Calculations on NaCuIn2Te4 in I-42m, #121 with DFT (r2SCAN) yield a volume of the unit cell of 542.1 Å³ and a number of formula units Z of 2.